r²SCAN+rVV10 gives As$_{5}$Rh$_{3}$W in P2$_{1}$/c, no. 14 an average volume per atom of 16.4 Å³ per atom.